Computed values

Zr5In [P-62m] was studied in HSE06, where its volume of the conventional unit cell equals 138.0 Å³, its number of formula units Z equals 1 and its volume per atom equals 22.99 Å³.
ordered Sn0.25Si0.75 [P3m1] was studied in revTPSS, where its cell volume V (4 atoms) equals 93.87 Å³.
Within r²SCAN, NiSi3 [P-3m1] is found to have a cell volume V (80 atoms) of 1189 Å³.
Within GGA-PBE, K8Te7 [P-6m2] is found to have a cell volume V (Z = 1) of 646.4 Å³.
Within r²SCAN, NbNiAl [F-43m] is found to have a unit cell volume of 189.7 Å³, a number of formula units Z of 4 and a volume per atom of 15.81 Å³.
CaPdIn4 [Cmcm] was studied in r2SCAN+rVV10, where its unit cell volume equals 557.3 Å³ and its number of formula units Z equals 4.
ordered RbNa0.5Li0.5Te [P-4m2] was studied in SevenNet-l3i5 (machine-learned potential), where its unit cell volume (6 atoms) equals 216.0 Å³.
Au6AlSi [Pmn21] was studied in r²SCAN, where its cell volume (Z = 2) equals 282.7 Å³.